DFT results

[DFT-r2SCAN] SmIrSb (space group Pnma, orthorhombic) (remark: 4f levels left out): energy above the ground-state hull = 0.0 meV per atom, electronic DOS g(EF) = 0.46 per eV per atom, γ_band = 3.27 mJ/(mol K²), theoretical density = 11.72 g/cm3, formation energy per atom including spin-orbit coupling = -1.007 eV atom⁻¹
[DFT-r2SCAN] La4PdCu3 (space group Pmm2, orthorhombic): energy above the ground-state hull = 16 meV per atom, cohesive energy of the solid = 4.26 eV atom⁻¹, electronic DOS g(EF) = 0.83 per eV per atom, γ_band = 15.76 mJ/(mol K²), theoretical density = 7.00 g/cm3
[r2SCAN+rVV10] GeNbS3 (space group Pnma, orthorhombic): energy above the ground-state hull = 103 meV per atom, cohesive energy of the solid = 4.79 eV atom⁻¹, electronic DOS g(EF) = 0.40 per eV per atom, γ_band = 4.65 mJ/(mol K²), theoretical density = 3.92 g/cm3
[DFT-r2SCAN] Y3Cu8Zn3 (space group Immm, orthorhombic): energy above the ground-state hull = 34 meV per atom, cohesive energy of the solid = 3.66 eV atom⁻¹, electronic DOS g(EF) = 0.49 per eV per atom, γ_band = 16.1 mJ/(mol K²), theoretical density = 7.22 g/cm3
[DFT-r2SCAN] TaWMo2 (space group Imm2): energy above the ground-state hull = 17 meV per atom, cohesive energy of the solid = 6.92 eV atom⁻¹, electronic DOS g(EF) = 0.39 per eV per atom, γ_band = 3.72 mJ/(mol K²), theoretical density = 14.27 g/cm3, formation energy per atom including spin-orbit coupling = -0.126 eV atom⁻¹
[DFT-r2SCAN] Sc4Zr2C3S3 (space group C2/c): energy above the ground-state hull = 26 meV per atom, cohesive energy of the solid = 6.49 eV atom⁻¹, electronic DOS g(EF) = 0.29 per eV per atom, γ_band = 8.2 mJ/(mol K²), theoretical density = 4.45 g/cm3
[DFT-r2SCAN] double hexagonal close-packed elemental cerium (Ce): energy above the ground-state hull = 70 meV per atom, cohesive energy of the solid = 3.90 eV atom⁻¹, electronic DOS g(EF) = 1.92 per eV per atom, γ_band = 4.51 mJ/(mol K²), theoretical density = 9.01 g/cm3 [measured: Ce (Fm-3m): cohesive energy = 101 kcal/mol; Ce (alpha, Fm-3m): Sommerfeld coefficient = 12.8 mJ/(mol K²) (low-temperature heat capacity); Ce (fcc, Fm-3m): density = 6.771 g/cm³ (293 K, X-ray)]
[r2SCAN+rVV10] LiTi3Se6 (space group P-3m1, trigonal): energy above the ground-state hull = 14 meV per atom, cohesive energy of the solid = 4.61 eV atom⁻¹, electronic DOS g(EF) = 0.44 per eV per atom, γ_band = 10.5 mJ/(mol K²), theoretical density = 5.04 g/cm3
[DFT-r2SCAN] Bi3PdO7 (space group C2221): energy above the ground-state hull = 62 meV per atom, cohesive energy of the solid = 3.79 eV atom⁻¹, electronic DOS g(EF) = 0.42 per eV per atom, γ_band = 10.9 mJ/(mol K²), theoretical density = 9.10 g/cm3, formation energy per atom including spin-orbit coupling = -0.852 eV atom⁻¹
[DFT-r2SCAN] Ba6Pt3Bi (space group P2_1/m, monoclinic): energy above the ground-state hull = 37 meV per atom, cohesive energy of the solid = 4.01 eV atom⁻¹, electronic DOS g(EF) = 0.49 per eV per atom, γ_band = 11.6 mJ/(mol K²), theoretical density = 6.89 g/cm3, formation energy per atom including spin-orbit coupling = -0.808 eV atom⁻¹
[DFT-r2SCAN] PtAgZn2 (space group P4/mmm): energy above the ground-state hull = 51 meV per atom, cohesive energy of the solid = 3.21 eV atom⁻¹, electronic DOS g(EF) = 0.21 per eV per atom, γ_band = 1.96 mJ/(mol K²), theoretical density = 12.09 g/cm3, formation energy per atom including spin-orbit coupling = -0.318 eV atom⁻¹
[DFT-r2SCAN] HfCu2As2 (space group P-3m1, trigonal): energy above the ground-state hull = 10 meV per atom, cohesive energy of the solid = 4.47 eV atom⁻¹, electronic DOS g(EF) = 0.12 per eV per atom, γ_band = 1.40 mJ/(mol K²), theoretical density = 8.94 g/cm3, formation energy per atom including spin-orbit coupling = -0.493 eV atom⁻¹